Calculated properties

tetragonal Co1 Fe1 Ti2 in P4/mmm / DFT-PBE / total spin moment per formula unit 0.90 μB